Simulation summary

| Crystal | Space group | Functional | E above hull [meV per atom] | Cohesion energy [eV atom⁻¹] | D(E$_F$) [per eV per atom] | Band-structure Sommerfeld coefficient γ$_{band}$ [mJ/(mol K²)] | Calculated density [g/cm3] |
|---|---|---|---|---|---|---|---|
| CoLuGe | Pnma, #62 | r²SCAN | 0.0 | 4.95 | 0.36 | 2.55 | 10.18 |
| Nb2Cr3Ru | P63/mmc | r²SCAN | 180 | 4.89 | 0.98 | 13.86 | 8.44 |